Formula  Symmetry  System  Functional  Remark  Result
TiRhSn  P63/mmc  on the lattice of TiRhGe  PBEsol  -  ab-plane electron-phonon resistivity at 300 K 30.68 micro-ohm cm; ρph(300 K) along c 9.593 micro-ohm cm; electron-phonon mass enhancement parameter λ 0.465; average distance an electron travels between collisions at 300 K 5.462 nm
CrFeIrPt  Pmm2  1 + 1 superlattice  PBEsol  not the ground state; doubtful  electronic density of states near the Fermi level (within about 0.4 eV) 1.008 states/eV per atom; spin polarization near the Fermi level 9.35 %; maximum spin magnetic moment on a single atom 2.064 μB
La₄SbTe₂S  P2/m  -  r2SCAN+rVV10  -  Bader partial charge averaged over La sites 1.53 e; Bader partial charge averaged over Sb sites -1.73 e; Bader partial charge averaged over Te sites -1.39 e; Bader partial charge averaged over S sites -1.61 e
La2Ir5Ge4  Fmmm  -  r2SCAN  -  calculated Eg^SOC 0.00 eV
SiAsTe₃  R3̄  electrons  r2SCAN + SOC  The undoped crystal's own electrons and holes change the coefficient by 10 μV/K or more up to 10¹⁹ per cm³ at 900 K, and the second set's often at heavier doping and lower temperature too. Those values hang on the gap, and on giving electrons and holes the same relaxation time. r2SCAN usually makes a gap too narrow. HSE06 gives these bands a gap of 0.89 eV  maximum power factor per unit relaxation time (PF/τ) at 300 K 12 ×10¹⁰ W/(m K² s); maximum power factor per unit relaxation time (PF/τ) at 600 K 30 ×10¹⁰ W/(m K² s); maximum power factor per unit relaxation time (PF/τ) at 900 K 42 ×10¹⁰ W/(m K² s)
Al₄Zn₃Sr  P4/mmm  -  r2SCAN  -  density of electronic states at εF 0.25 per eV per atom
quaternary Heusler SnNiCoMn  -  -  r2SCAN  -  mass density 8.78 g/cc; energy relative to competing phases -15 meV atom⁻¹; cohesive energy (E_coh) 4.16 eV/atom; total DOS at the Fermi energy 0.21 per eV per atom
Sc₆N₅  C2/m  -  r2SCAN  -  mass density 4.09 g/cc; energy relative to competing phases -18 meV atom⁻¹; cohesive energy (E_coh) 6.37 eV/atom; total DOS at the Fermi energy 0.20 per eV per atom
cubic lead selenide (100)/trigonal tin disulfide (0001) heterointerface  -  -  r2SCAN+rVV10 with HSE06 band edges  -  VBM of PbSe relative to SnS₂ 2.21 eV
MgSiO₃ post-perovskite  Cmcm  electrons  r2SCAN + SOC  -  maximum power factor per unit relaxation time (PF/τ) at 300 K 2.7 ×10¹⁰ W/(m K² s); maximum power factor per unit relaxation time (PF/τ) at 600 K 7.5 ×10¹⁰ W/(m K² s); maximum power factor per unit relaxation time (PF/τ) at 900 K 13 ×10¹⁰ W/(m K² s)
MgCa₅Te₆  C2/m  -  r2SCAN+rVV10  -  electron effective mass at 7° from [101̄] 0.37 mₑ; electron effective mass at 7° from [101] 0.38 mₑ; me*[010] 0.39 mₑ
HgTl₂SiSe₄  I4̄2m  biaxially strained by -1.5% in the (100) plane  HSE06  -  wavenumber of the lowest-lying optical phonon at the Brillouin zone centre (negative if imaginary) 12.71 cm-1
C₈H₈Cl₂CoN₄  I4₁22  -  r2SCAN+rVV10  without LO-TO splitting  maximum zone-center phonon frequency (no LO-TO splitting) 3225 cm-1
MoSnS₂Se₂  P6̄m2  -  rVV10  -  cell volume per atom 22.2 Å^3/atom
Rb6AgI5  C2/m  -  r2SCAN+rVV10  -  n(Rb 4p) per atom summed over filled states 6.0; centroid of the occupied Rb 4p PDOS (E_VBM = 0) -10.95 eV; n(Ag 4d) per atom summed over filled states 10; centroid of the occupied Ag 4d PDOS (E_VBM = 0) -2.57 eV; n(I 5p) per atom summed over filled states 5.7; centroid of the occupied I 5p PDOS (E_VBM = 0) -2.03 eV
orthorhombic Mn₂B (013)  -  -  r2SCAN  -  WF 4.58 eV
C₄H₁₀Cl₄O₂W  Cc  -  r2SCAN+rVV10  -  calculated band-gap energy 0.54 eV
MoEuRa₂O₆  Fm3̄m  -  r2SCAN  -  ΔHf -2.87 eV/atom
TiS  I4₁md  -  r2SCAN  -  Hill shear modulus 109.0 GPa; aggregate Young's modulus Y (VRH) 263.1 GPa; elastic tensor component C11 299.0 GPa; elastic tensor component C12 89.28 GPa; elastic tensor component C13 79.66 GPa; elastic tensor component C33 255.7 GPa
ZnFe₁₄Ge  Cmmm  -  r2SCAN + SOC  -  net spin magnetization 2.23 T
α-Al₂O₃  R3̄c  holes  HSE06 + SOC  -  Seebeck coefficient (1e+18 cm⁻³ doping, 900 K) 876 μV K⁻¹; Seebeck coefficient (1e+19 cm⁻³ doping, 900 K) 678 μV K⁻¹; Seebeck coefficient (1e+20 cm⁻³ doping, 900 K) 479 μV K⁻¹; Seebeck coefficient (1e+21 cm⁻³ doping, 900 K) 283 μV K⁻¹
YBiB₂O₆  R3̄  holes  HSE06 + SOC  -  maximum power factor per unit relaxation time (PF/τ) at 300 K 29 ×10¹⁰ W/(m K² s); maximum power factor per unit relaxation time (PF/τ) at 600 K 43 ×10¹⁰ W/(m K² s); maximum power factor per unit relaxation time (PF/τ) at 900 K 44 ×10¹⁰ W/(m K² s)
Ca4Al3GaAs4O4  Cm  -  HISS  -  directionally averaged hole effective mass (harmonic mean) 0.292 mₑ
Am₅As₂O₁₀Cl  C2/m  -  r2SCAN shifted to the HSE06 gap  -  calculated excess of the optical onset over the energy gap 0.10 eV; direct absorption onset at α = 10 μm⁻¹ 2.74 eV; 589 nm absorption coefficient due to k-conserving transitions 0.00 per μm; maximum theoretical PV efficiency for a 0.5-micrometer-thick absorber (direct absorption only) 8.3 %
La2Pt7Ga12  P-6  -  r2SCAN  -  Bader partial charge averaged over La sites 1.63 e; Bader partial charge averaged over Pt sites -1.36 e; Bader partial charge averaged over Ga sites 0.52 e
amorphous SiC₀.₁₂₇N₀.₁₃₉ (2.364 g/cc)  -  -  r2SCAN+rVV10  a learned potential made the glass  calculated pressure -3.7 GPa
Al₇BN₈  Cm  As at an interstitial site, growth conditions giving the lowest defect formation energy  r2SCAN with HSE06 band edges  -  defect formation energy at the valence band maximum (q = +1) 3.37 eV; defect formation energy at the valence band maximum (q = 0) 6.20 eV
FeTaB  Pnma  -  r2SCAN  -  net magnetization 0.64 Bohr magnetons per atom
Zn₂Zr₁₃  P1̄  -  r2SCAN  -  Zr 4d contribution to N(EF) in states per eV per Zr atom 0.81; Zn 3d contribution to N(EF) in states per eV per Zn atom 0.015
Sn₃Y₈GeTe₄  R3̄m  -  r2SCAN+rVV10  -  N(EF) including spin-orbit coupling 0.16 per eV per atom
Mn₂VGe  P4/mmm  biaxially strained by -1.2% in the (100) plane  PBEsol  -  net magnetization 0.23 Bohr magnetons per atom
Hf₂NpBa₃O₉  P3̄m1  -  r2SCAN  -  cell volume per atom 15.5 Å^3/atom